With r2SCAN+DMFT at 600 K with a fixed double counting, we obtain for Ti4MoCo3 (P4/mmm) a resistivity's change with a tenth of the assumed scattering rate of 74 %.